r2SCAN run on Y2Sc2Si2O (I4/mmm) finished: energy above the ground-state hull = 0.0 meV atom⁻¹, E_coh = 5.62 eV/atom, density of states at the Fermi energy = 0.37 per eV per atom, band value of the electronic specific heat coefficient = 6.16 mJ/(mol K²), mass density = 4.12 g/cm3